Simulation summary

Within PET-MAD-S 1.6 (machine-learned potential), Tl2ZnF4 (I4/mmm, #139) is found to have a V/N of 16.7 Å3/atom. Ba7Ti2Nb4O21 (R-3m, #166) was studied in r2SCAN meta-GGA, where its Fröhlich α (electrons) equals 4.36, its electron-polaron binding energy Eb equals 288 meV and its ⟨ħω_LO⟩ equals 63 meV. Within DFT-LDA, Co2ZrGe2 (I4/mmm) is found to have a density of states within about 0.2 eV of the Fermi energy of 0.600 states/eV per atom, a Voigt–Reuss–Hill shear modulus of 93.68 GPa, an E_VRH of 241.0 GPa, a C11 of 287.9 GPa, a C12 of 130.8 GPa and a C13 of 136.4 GPa. Within r²SCAN+rVV10, La2SnTe5 (Pbam, #55) is found to have a ⟨V_Bader⟩(La) of 22.9 Å3, a ⟨V_Bader⟩(Sn) of 21.7 Å3 and a ⟨V_Bader⟩(Te) of 36.9 Å3. Within r2SCAN meta-GGA, NdPaN2Se (I4mm, #107) is found to have an E_f of -2.00 eV per atom. Within DFT-LDA, the neutral Sr vacancy (V_Sr) (site 2 of 2) in Sr2AuAl (R3m, #160) (52-atom cell, chemical potentials of the pure elements) (remark: doubtful: it includes the strain energy of another functional's geometry) is found to have a ΔEf of 2.26 eV. C13H11NO3S (P-1, #2) was studied in r²SCAN+rVV10, where its nitrogen 2p occupation number per atom equals 4.1, its occupied N 2p band center relative to the valence band maximum equals -5.33 eV, its sulfur 3p occupation number per atom equals 1.6 and its occupied S 3p band center relative to the valence band maximum equals -7.22 eV. V3Zn6AlGa2 (C2/m) was studied in r²SCAN+SOC, where its density of states within about 0.4 eV of the Fermi energy equals 0.328 states/eV per atom and its E_mix (ref. VZn2Ga and VZn2Al, both P4/mmm) equals 0.781 meV/atom.